DFT results

Li2MgH4 [Cmmm], reaction: emptying_H2
functional: the RPA on a reaction (on r2SCAN's orbitals, with some energies from r2SCAN)
remark: from its rivals
RPA mean reaction energy for full H2 release: 1.33 eV per molecule